DFT results

Compound; Symmetry; Method; Result
C14H13AuClN3; P-1; r²SCAN+rVV10; "unit cell volume 664.3 Å³; number of formula units Z 2; volume per atom 10.38 Å³"
YNi4Au; F-43m; r²SCAN; unit-cell volume (24 atoms) 331.9 Å³
SrNi2O3; Cmmm; PBEsol; "volume of the conventional unit cell 152.3 Å³; number of atoms in the cell 12; volume per atom 12.69 Å³"
wurtzite indium arsenide; -; LDA; "cell volume V 109.0 Å³; number of atoms in the cell 4; volume per atom 27.24 Å³"
HfZr2Au; P4/mmm; r²SCAN; unit cell volume (Z = 1) 85.00 Å³
beta-MgPd3; Pm-3m; r²SCAN; "volume of the unit cell 60.82 Å³; number of atoms in the cell 4"
YAgZnAl2; I4mm; r²SCAN; cell volume V (10 atoms) 190.6 Å³
Ta2Se; P4/nmm; r²SCAN+D3(BJ); "cell volume V 112.2 Å³; number of atoms in the cell 6"
GaScO3; R3c; PBE; "unit cell volume (hexagonal axes) 330.6 Å³; number of atoms in the cell 30; volume per atom 11.02 Å³"
Cu3Mn3S8; R-3m; r²SCAN; unit cell volume (hexagonal axes, 42 atoms) 708.5 Å³
YAgPb; P6_3/mmc; HSE12s+SOC; volume of the conventional unit cell (Z = 2) 148.8 Å³
Ti3Cu2Al; Pmmn; LDA; "cell volume 168.9 Å³; number of formula units Z 2; volume per atom 14.08 Å³"
TiVGe; I4/mmm; MACE-MPA-0 (machine-learned potential); "unit-cell volume (Z = 4) 181.6 Å³; volume per atom 15.13 Å³"
Ga4Se3S; P-6m2; PET-MAD-S 1.6+D3(BJ) (machine-learned potential); "volume of the conventional unit cell 377.0 Å³; number of formula units Z 2"
Pb3MnBi2O9; P-3m1; HSE06; "cell volume 213.7 Å³; number of formula units Z 1; volume per atom 14.25 Å³"
Na2CsNbO4; I-42m; r²SCAN+D3(BJ); unit cell volume (16 atoms) 281.0 Å³